DFT results

## SrSnS3 [Cmcm, #63], 600 K
r2SCAN meta-GGA results
phonon thermal conductivity along the a axis: 2.5 W m⁻¹ K⁻¹
b-axis lattice thermal conductivity: 1.3 W m⁻¹ K⁻¹
κ_lat (c axis): 1.9 W m⁻¹ K⁻¹

## BaCr2O4 [Pmmn, #59], 300 K
r2SCAN+U results
phonon thermal conductivity along the a axis: 18 W m⁻¹ K⁻¹
b-axis lattice thermal conductivity: 7.7 W m⁻¹ K⁻¹
κ_lat (c axis): 20 W m⁻¹ K⁻¹

## CaCuO2 [Cmmm, #65], 300 K
r2SCAN meta-GGA results
phononic part of the thermal conductivity: 6.6 W m⁻¹ K⁻¹
isotopically pure κph: 6.6 W m⁻¹ K⁻¹
κL at 100 nm grain size: 5.5 W m⁻¹ K⁻¹
thermal diffusivity of the lattice: 2.3 mm²/s
CV: 2.93 MJ/(m³ K)
anharmonic linewidth/frequency (heat-capacity-weighted, %): 3.3

## Sr3Ga2As4 [C2/c, #15], 300 K
r2SCAN+rVV10 results
phonon thermal conductivity along the a axis: 1.8 W m⁻¹ K⁻¹
b-axis lattice thermal conductivity: 2.0 W m⁻¹ K⁻¹
κ_lat (c axis): 1.6 W m⁻¹ K⁻¹

## TlPt2Se3 [P-3m1, #164], 300 K
r2SCAN meta-GGA results
phononic part of the thermal conductivity: 2.7 W m⁻¹ K⁻¹
isotopically pure κph: 2.9 W m⁻¹ K⁻¹
κL at 100 nm grain size: 1.8 W m⁻¹ K⁻¹
thermal diffusivity of the lattice: 1.7 mm²/s
CV: 1.64 MJ/(m³ K)
anharmonic linewidth/frequency (heat-capacity-weighted, %): 1.3

## NiZr2S4 [Cm, #8], 600 K
r2SCAN meta-GGA results
phononic part of the thermal conductivity: 4.7 W m⁻¹ K⁻¹
isotopically pure κph: 4.7 W m⁻¹ K⁻¹
κL at 100 nm grain size: 2.9 W m⁻¹ K⁻¹
thermal diffusivity of the lattice: 2.2 mm²/s
CV: 2.08 MJ/(m³ K)
anharmonic linewidth/frequency (heat-capacity-weighted, %): 2.9

## BiIn2TaO8 [Cmmm], at 300 K
r2SCAN meta-GGA results
phononic part of the thermal conductivity: 12 W m⁻¹ K⁻¹
isotopically pure κph: 12 W m⁻¹ K⁻¹
κL at 100 nm grain size: 7.9 W m⁻¹ K⁻¹
thermal diffusivity of the lattice: 4.7 mm²/s
CV: 2.53 MJ/(m³ K)
anharmonic linewidth/frequency (heat-capacity-weighted, %): 2.1

## NiV(BO3)2 [P-1], at 300 K
r2SCAN+U results
phononic part of the thermal conductivity: 14 W m⁻¹ K⁻¹
isotopically pure κph: 14 W m⁻¹ K⁻¹
κL at 100 nm grain size: 9.7 W m⁻¹ K⁻¹
thermal diffusivity of the lattice: 4.7 mm²/s
CV: 2.91 MJ/(m³ K)
anharmonic linewidth/frequency (heat-capacity-weighted, %): 1.1

## AlGeS [R-3m], at 300 K
r2SCAN+rVV10 results
phonon thermal conductivity along the a axis: 34 W m⁻¹ K⁻¹
b-axis lattice thermal conductivity: 34 W m⁻¹ K⁻¹
κ_lat (c axis): 3.4 W m⁻¹ K⁻¹

## Sr2Mn(BO3)2 [C2/m, #12], 600 K
r2SCAN+U results
phononic part of the thermal conductivity: 1.7 W m⁻¹ K⁻¹
isotopically pure κph: 1.7 W m⁻¹ K⁻¹
κL at 100 nm grain size: 1.6 W m⁻¹ K⁻¹
thermal diffusivity of the lattice: 0.55 mm²/s
CV: 3.06 MJ/(m³ K)
anharmonic linewidth/frequency (heat-capacity-weighted, %): 6.0

## PtSeS [C2/m], at 600 K
r2SCAN+rVV10 results
phonon thermal conductivity along the a axis: 1.9 W m⁻¹ K⁻¹
b-axis lattice thermal conductivity: 42 W m⁻¹ K⁻¹
κ_lat (c axis): 35 W m⁻¹ K⁻¹

## YMnGaO5 [Pbam, #55], 300 K
r2SCAN+U results
phonon thermal conductivity along the a axis: 8.6 W m⁻¹ K⁻¹
b-axis lattice thermal conductivity: 11 W m⁻¹ K⁻¹
κ_lat (c axis): 14 W m⁻¹ K⁻¹